DFT results

- VAsO4 [Cmcm, No. 63]: DFT-HSE06 conventional cell volume (24 atoms) 278.9 Å³
- spinel hafnium(IV) nitride: WC conventional cell volume 734.3 Å³, number of formula units Z 8
- Ti2TaB4Bi [Pmmn, No. 59]: r2SCAN+rVV10 conventional cell volume (Z = 2) 198.9 Å³
- CaMgPb2 [Fm-3m, No. 225]: DFT-PBEsol conventional cell volume 431.8 Å³, number of formula units Z 4, volume per atom 26.99 Å³